Crystal	Symmetry	System	Method	Harmonic heat capacity at 298 K by PBEsol [J/(mol K)]
PaUCo$_{2}$	P222$_{1}$, no. 17	-	PBEsol, harmonic, at constant volume	95.6
TiGe	Cmcm	element: Ge	PBEsol, harmonic, at constant volume	45.4
ScAu$_{2}$	I4/mmm, no. 139	element: Au	PBEsol, harmonic, at constant volume	71.7
NbBe$_{2}$B$_{2}$	I4/mmm, no. 139	-	PBEsol, harmonic, at constant volume	79.5
HfGe	Cmcm, no. 63	element: Ge	PBEsol, harmonic, at constant volume	47.4
NaAgBi$_{2}$S$_{4}$	C2/m, no. 12	element: Ag	PBEsol, harmonic, at constant volume	191.2
TiW$_{2}$NiB$_{3}$	Cmcm, no. 63	-	PBEsol, harmonic, at constant volume	130.9
CdAs$_{2}$	Pna2$_{1}$, no. 33	-	PBEsol, harmonic, at constant volume	71.1
ScAuSi	P6$_{3}$mc, no. 186	element: Au	PBEsol, harmonic, at constant volume	68.7
LiRh$_{2}$Ge	Fm$\bar{3}$m, no. 225	-	PBEsol, harmonic, at constant volume	86.8
Cu$_{2}$MgS$_{2}$	P$\bar{3}$m1, no. 164	-	PBEsol, harmonic, at constant volume	116.0
LiSmS$_{2}$	R$\bar{3}$m, no. 166	-	PBEsol, harmonic, at constant volume	92.8